Computed values

According to r²SCAN, YScRuPt in P4mm has a ruthenium electric field gradient (V_zz) of 2.71 ×10²¹ V/m², a (V_xx − V_yy)/V_zz at the Ru site of 0.00, a size of the Ru NMR quadrupolar coupling C_Q of 30.1 MHz and a frequency of the uppermost Ru NQR line of 9.03 MHz. At the r²SCAN level, HfPtPdCu in I-4m2 (+0.8% (001) biaxial strain) shows an average DOS within approximately ±0.2 eV of the Fermi level of 0.353 states/eV per atom, an avg. Fermi velocity v_F of 5.750 10⁵ m/s, a strain energy E_s of 1.556 meV/atom and an average in-plane normal stress (+ tensile, − compressive) of 1.965 GPa.